r2SCAN+SOC gives holes in Ga4SnS7 [Pc] a Seebeck coefficient S at T = 900 K and doping concentration 1e+18 cm⁻³ of 723 μV K⁻¹, a Seebeck coefficient S at T = 900 K and doping concentration 1e+19 cm⁻³ of 525 μV K⁻¹, a Seebeck coefficient S at T = 900 K and doping concentration 1e+20 cm⁻³ of 327 μV K⁻¹ and a Seebeck coefficient S at T = 900 K and doping concentration 1e+21 cm⁻³ of 134 μV K⁻¹. r2SCAN meta-GGA gives CaRh4Sn6 [I-42m] an absorptive part ε2 of the interband dielectric function averaged from 800 to 2500 nm of 15. r2SCAN meta-GGA predicts that Hf2SnN MAX phase [P6_3/mmc] has a plasma energy ħω_p of 5.62 eV, a root-mean-square Fermi velocity of 7.30 ×10⁵ m/s, a ρ·λ of 12.1 ×10⁻¹⁶ Ω m², a minimum plasma frequency of 3.43 eV, an ωp,max of 6.44 eV and a ρλ along the most favorable axis of 9.42 ×10⁻¹⁶ Ω m². HSE06+SOC gives hole transport in BaCa2Te3 [P-3m1] a maximum PF/τ at 300 K of 4.7 ×10¹⁰ W/(m K² s), a maximum PF/τ at 600 K of 13 ×10¹⁰ W/(m K² s) and a maximum PF/τ at 900 K of 21 ×10¹⁰ W/(m K² s). r2SCAN meta-GGA predicts that Ca4Al3Si [Pmm2] has a calcium 3d density of states at the Fermi energy per eV per calcium atom of 0.46, an aluminum 3p density of states at the Fermi energy per eV per aluminum atom of 0.86 and a silicon 3p density of states at the Fermi energy per eV per silicon atom of 0.32. r2SCAN meta-GGA gives Sr2Ti7O16 [R-3] an energy above hull (E_hull) of 69 meV atom⁻¹, a cohesive energy Ec of 6.58 eV per atom and a crystal density of 4.74 g cm⁻³. DFT (PBEsol) predicts that NbWCr2 [Fm-3m] has a heat of formation of 0.01 eV per atom. r2SCAN meta-GGA predicts that LaIr5/N-terminated diamond(001) has an areal energy density of the interface of 4.03 J/m^2.